DFT results

Crystal	Symmetry	Method	Remark	Total magnetic moment per formula unit [μB]
Lu2Hf5O13	P-1	r2SCANh	-	0.00
CsNa5P2	Immm	LAK	-	0.00
pyrite-type PdSe2	-	r2SCAN+rVV10	-	0.00
Pb5Bi21MnThTe20Se4S4	Cm	r2SCAN+rVV10	the magnetic order is undecided	5.00
CoNi3Fe2	P3m1	N12	another spin order may be lower	8.14
orthorhombic Ruddlesden–Popper La4Ni3O10	Cmce	vdW-DF2	-	1.47
K2SbAs3Te2	P-1	r2SCAN+rVV10	-	0.00
CaRuO4	I41/amd	vdW-DF2	-	0.00
baddeleyite-type LuOF	-	r2SCAN+rVV10	-	0.00
RuBi2FeO6	C2/m	PBEsol	another spin order may be lower	4.49
PbScTe2	R-3m	r2SCAN+rVV10	-	0.00
ZnCoS2	P-4m2	LDA	-	0.00
AlPO4	P-43n	r2SCAN	-	0.00
K2CoO2	Pnma	r2SCAN	-	0.00
W3Pb	Pm-3n	r2SCAN	-	0.00
Nb2VFe3Ir3Ni3	P-1	PBEsol	doubtful; another spin order may be lower	4.71